Calculated properties

| formula | space group | functional | result |
|---|---|---|---|
| yttrium silver tin selenide Y2Ag3SnSe6 | No. 12 | DFT (r2SCAN) | unscreened plasma frequency 1.84 eV; root mean square (RMS) electron velocity on the Fermi surface 4.01 ×10⁵ m/s; ρ0λ product 61.4 ×10⁻¹⁶ Ω m²; smallest principal plasma frequency 1.31 eV; max. plasma freq. 2.07 eV; resistivity × MFP along the best axis 48.9 ×10⁻¹⁶ Ω m² |
| Cd2Zn4STe5 | Cm | hybrid DFT (HSE06) | calculated band gap 1.70 eV |
| Tb2O(SeO3)2 | P42/ncm | DFT (r2SCAN) | basal-plane hole effective mass 27 m_e; hole mass parallel to the c-axis 0.90 m_e |
| AgGaI3Br | P1 | r2SCAN+rVV10 | E_above_hull 2 meV atom⁻¹; cohesive energy of the solid 2.56 eV atom⁻¹; ρ 4.81 g/cm3; formation energy per atom including spin-orbit coupling -0.538 eV atom⁻¹ |